With r2SCAN+rVV10, we obtain for Ti$_2$N(110) deposited on AlGaN$_2$(100) [wurtzite (11-20)] (remark: this method failed a lab check: work of separation) a work of separation of 3.33 J/m². With DFT-r2SCAN, we obtain for La2Al2S in C2/m an a of 7.532 Å, a lattice parameter b of 4.354 Å, a c of 8.254 Å, a mass density of 4.686 g/cm³, an average nearest-neighbor distance of 2.820 Å and a mean separation ⟨d⟩ between sulfur and its 6 closest neighbors of 3.016 Å. Calculations on intermetallic LaHfTaIr$_2$ in I$\bar{4}$m2 with DFT-r2SCAN yield an average interband dielectric loss factor ε″ over the 800–2500 nm band of 25. In experiments on InSnSb (A5, I41/amd), the superconducting temperature is 2.5 K. With PBEsol + SOC, we obtain for InSnSb in P3m1 an electron–phonon coupling constant λ of 0.68, a relative contribution of the three lowest phonon branches to λ of 55 %, a superconducting transition temperature of 1.7 K, a T$_c$ (anisotropic) of 1.7 K, a McMillan superconducting critical temperature of 2.0 K and a T$_c$^AD of 2.0 K. With DFT-r2SCAN, we obtain for intermetallic HfZrPt in Pnma an ε$_1$ at 633 nm of 4.7 and an imaginary part of the dielectric function at 633 nm of 20. Calculations on electrons in SbSiTe3 in R-3 with HSE06 + SOC yield a S at carrier concentration 1e+18 cm⁻³ and T = 600 K of -396 μV K⁻¹, a S at carrier concentration 1e+19 cm⁻³ and T = 600 K of -222 μV K⁻¹, a S at carrier concentration 1e+20 cm⁻³ and T = 600 K of -139 μV K⁻¹ and a S at carrier concentration 1e+21 cm⁻³ and T = 600 K of -68 μV K⁻¹. Calculations on KBiSn$_2$F$_8$ (potassium bismuth tin fluoride) in P2/m with r2SCAN+rVV10 yield a mean Bader effective charge Q$_B$ of K of 0.90 e, a mean Bader effective charge Q$_B$ of Bi of 2.25 e, a mean Bader effective charge Q$_B$ of Sn of 1.62 e and a mean Bader effective charge Q$_B$ of F of -0.80 e. With BLYP+D3(BJ), we obtain for Na2CsNbO4 in I-42m (remark: without LO-TO splitting) a highest optical phonon frequency at Γ of 786 cm-1. Calculations on neutral antisite Sc on the In sublattice (Sc$_{In}$) (site 1 of 2) in ScIn$_2$CrS$_6$ (scandium indium chromium sulfide) in R3 (40-atom host supercell) with MS-PBEl yield a net spin magnetic moment per cell of 11.99 μ_B and a largest atomic spin magnetic moment of 2.928 μ_B. Calculations on the (10$\bar{1}$0) surface plane of Fe$_2$Si (iron silicide) in P$\bar{6}$2m (16.7 Å thin film) with PBEsol+DMFT yield a maximum dynamically screened moment of a d shell in the paramagnetic state of 2.178 μ_B and a largest instantaneous d-shell magnetic moment of 2.509 μ_B. Calculations on rock-salt BaO ((001)-plane biaxial strain: -1.2%) with r2SCAN+D4 yield a strain energy per atom of 3.296 meV per atom and an average in-plane stress (tensile positive) of -1.951 GPa. With DFT-r2SCAN, we obtain for Hf$_3$Pd$_2$Cu$_2$As$_4$ (hafnium palladium copper arsenide) in Pm an ω$_p$ of 2.32 eV, an RMS Fermi velocity of 3.13 ×10⁵ m/s, a ρ·λ of 30.3 ×10⁻¹⁶ Ω m², a lowest Drude plasma frequency of 2.15 eV, a maximum plasma frequency of 2.56 eV and a ρ × λ (best axis) of 25.9 ×10⁻¹⁶ Ω m². Calculations on a vacant Ca site (Va$_{Ca}$) in CaIr$_2$P$_2$ (calcium iridium phosphide) in P3$_2$21 (at the allowed chemical potentials that minimize its formation energy) with r2SCAN with HSE06 band edges (remark: further charges may be stable) yield a defect formation energy with E$_F$ halfway between the VBM and CBM of 1.00 eV. With DFT-r2SCAN, we obtain for BaLaPt2Zn2 in P-3m1 a free-carrier plasma energy without interband screening of 4.24 eV, a minimum principal-axis bare plasma energy ħω_p,min of 2.80 eV, a lowest plasmon energy of 8.01 eV, a LSPR quality factor −ε′/ε″ (λ = 633 nm) of 0.72, a solar absorptance of an opaque sample of 42 % and a VLT (10 nm film) of 42 %. Calculations on Co$_2$HfSi$_2$ (cobalt hafnium silicide) in I4/mmm (at 4 gigapascals) with DFT (LDA) yield a volume per atom of 12.4 Å3/atom. Calculations on intermetallic Y$_2$Au$_4$Ga$_5$ in Fmmm with DFT-r2SCAN yield a closest Au–Ga contact distance of 2.58 Å, a shortest Ga–Ga distance of 2.62 Å and a closest Y–Au contact distance of 3.10 Å.